Task: estimate the r2SCAN with HSE06 band edges result for a film of Ni on Ga2AsSb(001) (remark: this method failed a lab check: a barrier's change between two contacts on one III–V crystal; this method failed a lab check: a barrier's change between two nitrides or other such compounds on Si or Ge).
Answer: electron barrier 0.17 eV and hole barrier 0.24 eV

Task: estimate the r2SCAN+rVV10 with HSE06 band edges result for the orthorhombic TiSi(001)/orthorhombic MoO3(100) interface (remark: this method failed a lab check: a barrier's change between two metals on one substrate).
Answer: electron barrier 0.27 eV and hole barrier 2.93 eV

Q: What does r2SCAN+rVV10 with HSE06 band edges give for monolayer ZrS2 on Pd(110) (remark: this method failed a lab check: a barrier's change between two contacts, against spectra)?
A: The electron barrier is 0.606 eV and the hole barrier is 1.38 eV.

Task: estimate the r2SCAN+rVV10 with HSE06 band edges result for Fm-3m Au(110) on Pm-3m CsAu(110) (remark: this method failed a lab check: a barrier's change between two metals on one substrate).
Answer: electron barrier 0.554 eV and hole barrier 0.516 eV